Computed values

## ZnRh2Ta (space group #139)
PBEsol + spin-orbit coupling results
resistivity at 300 K (a): 35 μΩ cm
resistivity at 300 K (c): 5.5 μΩ cm

## NiPrGe2 (space group #63)
r2SCAN results
resistivity at 300 K (a): 21 μΩ cm
resistivity at 300 K (b): 37 μΩ cm
resistivity at 300 K (c): 20 μΩ cm

## NaEuS2 (space group R-3m)
PBEsol results
resistivity at 300 K (a): 43 μΩ cm
resistivity at 300 K (c): 250 μΩ cm

## 4H-gold
PBEsol + spin-orbit coupling results
resistivity at 300 K (a): 3.3 μΩ cm
resistivity at 300 K (c): 3.6 μΩ cm
experiment: Au (Fm-3m): resistivity 2.4 μΩ cm (300 K); Au (fcc, Fm-3m): resistivity 2.2 μΩ cm (293 K)

## FeTaP (space group #62)
r2SCAN results
resistivity at 300 K (a): 58 μΩ cm
resistivity at 300 K (b): 38 μΩ cm
resistivity at 300 K (c): 49 μΩ cm

## CoMnGe (space group #62)
PBEsol results
resistivity at 300 K (a): 41 μΩ cm
resistivity at 300 K (b): 29 μΩ cm
resistivity at 300 K (c): 34 μΩ cm

## ZrY3N4 (space group #65)
r2SCAN results
resistivity at 300 K (a): 16 μΩ cm
resistivity at 300 K (b): 17 μΩ cm
resistivity at 300 K (c): 17 μΩ cm

## AlCuTm (space group #189)
r2SCAN results
resistivity at 300 K (a): 31 μΩ cm
resistivity at 300 K (c): 21 μΩ cm

## ZnPdY (space group #189)
r2SCAN results
resistivity at 300 K (a): 75 μΩ cm
resistivity at 300 K (c): 38 μΩ cm